Q: What does HSEsol give for NaCl-type ThS?
A: The unit cell volume is 180.5 Å³ and the number of atoms in the cell is 8.

Q: What does GGA-PBE give for Zr2ScSi3 (Cmcm)?
A: The unit cell volume is 427.4 Å³ and the number of atoms in the cell is 24.

Q: What does r²SCAN give for Mo5W4Nb (P4/mmm)?
A: The unit cell volume is 159.5 Å³ and the number of formula units Z is 1.

Task: estimate the HSE result for ZnO (P3m1).
Answer: unit cell volume (10 atoms) 119.4 Å³ and volume per atom 11.94 Å³

Task: estimate the GGA-PBEsol result for Cd2SrAs2 (C2/m).
Answer: unit cell volume (Z = 2) 250.9 Å³

Task: estimate the GGA-PBEsol result for FeGe4S2Te3 (Cm).
Answer: unit cell volume 437.3 Å³, number of atoms in the cell 20 and volume per atom 21.87 Å³

Q: What does GGA-PBEsol give for InPdTiLi (F-43m)?
A: The unit cell volume (16 atoms) is 248.5 Å³.

Q: What does r²SCAN give for IrZr3 (Cmcm)?
A: The unit cell volume is 338.7 Å³ and the number of formula units Z is 4.

Q: What does PET-MAD-S 1.6 (machine-learned potential) give for ordered Mg0.5Hg0.5Se (P-4m2)?
A: The unit cell volume (4 atoms) is 112.0 Å³.

Q: What does rev-vdW-DF2 give for WSbCl (P-6m2)?
A: The unit cell volume (6 atoms) is 125.5 Å³ and the volume per atom is 20.91 Å³.

Q: What does PET-OMat-S+D3(BJ) (machine-learned potential) give for In2AlGaN3As (Amm2)?
A: The unit cell volume is 256.2 Å³ and the number of formula units Z is 2.

Task: estimate the PET-MAD-S 1.6 (machine-learned potential) result for Ag3Li (P6_3/mmc).
Answer: unit cell volume (8 atoms) 133.2 Å³

Q: What does RPBE give for LiAlSe2 (I-42d)?
A: The unit cell volume is 393.1 Å³, the number of atoms in the cell is 16 and the volume per atom is 24.57 Å³.

Q: What does GGA-PBEsol give for ordered Sn0.1Si0.4Ge0.5 (Cm)?
A: The unit cell volume is 449.7 Å³ and the number of atoms in the cell is 20.

Q: What does GGA-PBEsol give for TaO (P4/nmm)?
A: The unit cell volume is 45.17 Å³ and the number of formula units Z is 2.

Task: estimate the HSE result for C49-TiSi2.
Answer: unit cell volume 168.1 Å³ and number of formula units Z 4

Task: estimate the r²SCAN result for BaAu6Ge2 (P4/mmm).
Answer: unit cell volume 185.5 Å³, number of atoms in the cell 9 and volume per atom 20.61 Å³

Q: What does HSE give for CuLaS2 (Pmma)?
A: The unit cell volume (Z = 2) is 198.6 Å³ and the volume per atom is 24.83 Å³.

Task: estimate the GGA-PBE result for Sb2O3 (Pccn).
Answer: unit cell volume (Z = 4) 371.0 Å³

Q: What does GGA-PBEsol give for L21 InAu2Er?
A: The unit cell volume is 320.0 Å³ and the number of formula units Z is 4.

Task: estimate the GGA-PBE result for face-centered cubic Pt.
Answer: unit cell volume (4 atoms) 62.30 Å³

Q: What does r²SCAN give for Pd8AlSi2 (C2/m)?
A: The unit cell volume (Z = 2) is 319.4 Å³.

Task: estimate the r2SCAN+U result for V2Si4O11 (P-1).
Answer: unit cell volume 392.0 Å³, number of atoms in the cell 34 and volume per atom 11.53 Å³

Q: What does SG4 give for Lu4S4TeSe (C2/m)?
A: The unit cell volume is 520.0 Å³, the number of formula units Z is 2 and the volume per atom is 26.00 Å³.